Computed values

Task: estimate the PBE+D3 result for Sc3CrO6 [R-3].
Answer: unit cell volume (hexagonal axes) 679.2 Å³ and number of formula units Z 6

Q: What does r2SCAN meta-GGA give for K2LaNpO6 [Fm-3m]?
A: The unit cell volume is 678.0 Å³ and the number of atoms in the cell is 40.